DFT results

LaCuGe (I4$_{1}$md, tetragonal) / r2SCAN meta-GGA / plasma energy: 1.88 eV / root mean square (RMS) electron velocity on the Fermi surface: 1.99 ×10⁵ m/s / λ × ρ$_{0}$: 31.6 ×10⁻¹⁶ Ω m² / smallest principal plasma frequency: 1.88 eV / maximum plasma frequency: 1.89 eV / product of resistivity and electron mean free path along the most favourable axis: 30.2 ×10⁻¹⁶ Ω m²
Fe$_{5}$Ni$_{6}$Ga (Immm, orthorhombic) / r2SCAN meta-GGA / main component V$_{zz}$ of the EFG tensor at Ga: -0.58 ×10²¹ V/m² / quadrupole asymmetry parameter for gallium: 0.24 / absolute value of eQV_zz/h at the gallium nucleus: 2.42 MHz / highest pure quadrupole resonance frequency of gallium: 1.22 MHz
CaYInCl$_{6}$ (P$\bar{3}$1c, trigonal) / r2SCAN+rVV10 / avg. Bader vol. (Ca): 13.1 Å^3 / avg. Bader vol. (Y): 14.0 Å^3 / avg. Bader vol. (In): 31.5 Å^3 / avg. Bader vol. (Cl): 35.4 Å^3
LuScSe2O6F2 (Pm) / DFT (PBEsol) (remark: without LO-TO splitting) / maximum zone-center phonon frequency (no LO-TO splitting): 850 cm-1
Sr$_{2}$ErRuO$_{6}$ (P2$_{1}$/c, monoclinic) / r2SCAN meta-GGA (remark: without LO-TO splitting) / maximum zone-center phonon frequency (no LO-TO splitting): 771 cm-1
ZnY2GeO6 (R-3) / HSE06 hybrid DFT / lowest zone-center optical phonon frequency (negative if imaginary): 107.5 cm-1
Tl$_{3}$NbO$_{4}$ (I$\bar{4}$2m, tetragonal) / DD-r2SCANH / computed direct band gap: 3.754 eV
NaMn$_{2}$GaSe$_{4}$ (Pmn2$_{1}$, orthorhombic) / r2SCAN+rVV10 / net magnetization: 0.00 μB per atom
Ga4AsP3 (P-43m) / r2SCAN meta-GGA / average static dielectric constant: 11.8 / average polar phonon energy: 46 meV / mean phonon frequency: 29 meV
Pd$_{3}$Pt$_{3}$Ag$_{2}$ (P2/m, monoclinic) / vdW-DF2 / density of states N(E) averaged over approximately E$_{F}$ ± 0.4 eV: 1.382 states/eV per atom / mixing energy relative to Pt$_{3}$Ag and Pd$_{3}$Ag in the R$\bar{3}$m structure: -15.28 meV/atom
LaPd2Zn (R-3m) / r2SCAN meta-GGA / avg. Bader vol. (La): 22.2 Å^3 / avg. Bader vol. (Pd): 22.2 Å^3 / avg. Bader vol. (Zn): 15.3 Å^3
RhPdBi (P4/nmm) / r2SCAN meta-GGA / unscreened Drude plasma energy: 3.14 eV / smallest eigenvalue of the unscreened plasma frequency tensor: 2.24 eV / first (lowest) plasmon energy: 13.48 eV / −ε$_{1}$/ε$_{2}$ at 633 nm: 0.32 / solar absorptivity of the opaque material: 39 % / daylight transmittance of a 10 nm film: 22 %